Simulation summary

Within r²SCAN+D4, BaMgAu2Zn2 (C2/m) is found to have a unit cell volume (Z = 2) of 267.1 Å³ and a volume per atom of 22.26 Å³.